Ni₈Pt₂FeMn (No. 12); HSE06 hybrid DFT; unit cell volume 296.3 Å³; number of formula units Z 2; volume per atom 12.35 Å³